| Formula | Space group | observed | Functional | S_vib at 50 K [J/(mol K)] | S_vib at 100 K [J/(mol K)] | S_vib at 200 K [J/(mol K)] | S_vib at 298 K [J/(mol K)] | S_vib at 600 K [J/(mol K)] | S_vib at 1000 K [J/(mol K)] |
|---|---|---|---|---|---|---|---|---|---|
| silicon(IV) sulfide (SiS2) | P2₁/c | SiS2 (Ibam): standard entropy = 80 J/(mol K) | r2SCAN+rVV10 | 7.5 | 21.9 | 48.9 | 71.1 | 117.6 | 154.2 |
| cobalt sulphate (CoSO4) | Pnma | CoSO4 (orthorhombic): standard entropy = 118 J/(mol K) | r2SCAN+U | 6.0 | 25.2 | 66.6 | 100.8 | 180.6 | 249.6 |
| Pr₃WO₆Cl₃ | P6₃/m | - | DFT (r2SCAN) | 23 | 90 | 216 | 315 | 516 | 676 |
| TiAuAl | F4̄3m | - | DFT (r2SCAN) | 7.2 | 25.2 | 60.6 | 86.4 | 136.2 | 173.7 |
| TiGeSi | Cmcm | - | DFT (r2SCAN) | 3.3 | 16.5 | 48.6 | 73.8 | 122.7 | 160.2 |
| CaZnFe(AsO₄)₂(O₂) | P1̄ | - | r2SCAN+U | 21 | 78 | 200 | 300 | 519 | 699 |
| Mn2RhSe4 | Cm | - | DFT (r2SCAN) | 29.4 | 91.0 | 188.3 | 253.4 | 372.4 | 460.6 |
| Rb₄PbO₄ | P1̄ | - | DFT (r2SCAN) | 61.2 | 144.0 | 260.1 | 339.3 | 487.8 | 600.3 |
| O3-NaScO₂ | - | - | DFT (r2SCAN) | 1.6 | 12.0 | 43.6 | 72.4 | 134.0 | 183.2 |
| elpasolite Cs₂NaHoCl₆ | - | - | r2SCAN+rVV10 | 91 | 200 | 346 | 440 | 610 | 737 |
| Li₅NBr₂ | Immm | - | DFT (r2SCAN) | 23.2 | 66.4 | 143.2 | 204.0 | 328.8 | 427.2 |
| alpha-MgPd₃ | - | - | DFT (r2SCAN) | 14.0 | 48.0 | 102.4 | 139.2 | 206.8 | 257.6 |